Simulation summary

Calculations on a missing beryllium atom in zincblende BeS in F-43m, no. 216 (defect formation energy minimized over growth conditions) with r2SCAN with HSE06 band edges yield a formation energy in the +2 charge state with the Fermi level at the valence band maximum of 2.04 eV, a formation energy in the -1 charge state with the Fermi level at the valence band maximum of 3.46 eV and a formation energy in the -2 charge state with the Fermi level at the valence band maximum of 5.62 eV.